DFT results

TiRuRhSb (I-4m2) / r2SCAN / D(E<sub>F</sub>) 0.19 per eV per atom
In<sub>2</sub>LaZn<sub>9</sub> (R-3m) / r2SCAN / D(E<sub>F</sub>) 0.31 per eV per atom
HfRhZr<sub>4</sub> (C2/m) / r2SCAN / D(E<sub>F</sub>) 0.85 per eV per atom
Cm (Fm-3m) / r2SCAN / D(E<sub>F</sub>) 1.09 per eV per atom
AuCuSr<sub>2</sub> (P2<sub>1</sub>/m) / r2SCAN / D(E<sub>F</sub>) 0.57 per eV per atom
PdPt6Zn (P4/mmm) / r2SCAN / D(E<sub>F</sub>) 1.00 per eV per atom
InMgTi (Pmmn) / r2SCAN / D(E<sub>F</sub>) 0.41 per eV per atom
Sc4Ag2GaAl (R-3m) / r2SCAN / D(E<sub>F</sub>) 0.57 per eV per atom
Y8Co5 (P21/c) / r2SCAN / D(E<sub>F</sub>) 0.76 per eV per atom
CsCl-type HgHo / r2SCAN / D(E<sub>F</sub>) 0.65 per eV per atom
Y4Fe2Ga5 (P2/m) / r2SCAN / D(E<sub>F</sub>) 0.57 per eV per atom
Ga<sub>2</sub>MgRuSr (P4/mmm) / r2SCAN / D(E<sub>F</sub>) 0.28 per eV per atom